Q: What does r²SCAN give for InAlAsSb [P3m1]?
A: The unit cell volume (4 atoms) is 115.1 Å³.

Q: What does LDA give for LiNiH3 [Pm-3m]?
A: The cell volume is 32.08 Å³ and the number of atoms in the cell is 5.

Q: What does r²SCAN give for GaB2As3 [I-4m2]?
A: The cell volume V is 197.2 Å³, the number of atoms in the cell is 12 and the volume per atom is 16.43 Å³.

Task: estimate the r²SCAN result for PbZrF6 [Fm-3m].
Answer: unit-cell volume (Z = 4) 715.2 Å³

Q: What does SCAN give for Ta4AlC2As [P-6m2]?
A: The unit cell volume is 112.3 Å³, the number of formula units Z is 1 and the volume per atom is 14.04 Å³.

Q: What does rSCAN give for face-centered cubic Cu?
A: The conventional cell volume (4 atoms) is 45.95 Å³ and the volume per atom is 11.49 Å³.

Q: What does MACE-MPA-0 (machine-learned potential) give for Cu2NiCo [P4/mmm]?
A: The conventional cell volume is 46.06 Å³, the number of atoms in the cell is 4 and the volume per atom is 11.52 Å³.

Q: What does r2SCAN+SOC give for Zr4Ti2MoBi [Amm2]?
A: The volume of the unit cell (Z = 2) is 332.8 Å³.

Q: What does GGA-PBEsol give for MgZn2WO6 [R3]?
A: The unit cell volume (hexagonal axes, Z = 3) is 319.1 Å³.

Q: What does r²SCAN give for Rb2DyCuSe3 [R-3m]?
A: The unit cell volume (hexagonal axes, Z = 6) is 1202 Å³.

Q: What does PET-OMat-S (machine-learned potential) give for Y3Au4 [R-3]?
A: The cell volume (hexagonal axes, 42 atoms) is 953.1 Å³ and the volume per atom is 22.69 Å³.

Q: What does r2SCAN+rVV10 give for Mo5NiP2 [P-4]?
A: The conventional cell volume (Z = 4) is 442.6 Å³ and the volume per atom is 13.83 Å³.

Task: estimate the rev-vdW-DF2 result for SnSeTe [P-6m2].
Answer: unit cell volume 169.1 Å³, number of formula units Z 2 and volume per atom 28.19 Å³

Q: What does r²SCAN give for Hf3P [I-4]?
A: The unit cell volume (32 atoms) is 606.7 Å³.

Q: What does MEAM (force field) give for α-Ti [P63/mmc]?
A: The cell volume V is 34.70 Å³ and the number of atoms in the cell is 2.

Q: What does r2SCAN+SOC give for Ta2MoGa [P4/mmm]?
A: The unit-cell volume (Z = 1) is 66.05 Å³.